{"formula": "LaNiPdGe₂", "sg": "I4̄m2, #119", "xc": "DFT-r2SCAN", "ratio of absorption cross-section to particle volume for a small sphere suspended in water at wavelengths of 400 to 700 nm [μm²/μm³]": 20, "ratio of absorption cross-section to particle volume for a small sphere suspended in water at wavelengths of 700 to 1350 nm [μm²/μm³]": 9.5}
{"formula": "MgInAl", "sg": "C2/m, #12", "xc": "DFT-r2SCAN", "ratio of absorption cross-section to particle volume for a small sphere suspended in water at wavelengths of 400 to 700 nm [μm²/μm³]": 4.1, "ratio of absorption cross-section to particle volume for a small sphere suspended in water at wavelengths of 700 to 1350 nm [μm²/μm³]": 1.1}
{"formula": "MgTi₂W", "sg": "P4/mmm, #123", "xc": "DFT-r2SCAN", "ratio of absorption cross-section to particle volume for a small sphere suspended in water at wavelengths of 400 to 700 nm [μm²/μm³]": 13, "ratio of absorption cross-section to particle volume for a small sphere suspended in water at wavelengths of 700 to 1350 nm [μm²/μm³]": 4.2}
{"formula": "MgZrGa", "sg": "I4/mmm, #139", "xc": "DFT-r2SCAN", "ratio of absorption cross-section to particle volume for a small sphere suspended in water at wavelengths of 400 to 700 nm [μm²/μm³]": 15, "ratio of absorption cross-section to particle volume for a small sphere suspended in water at wavelengths of 700 to 1350 nm [μm²/μm³]": 6.6}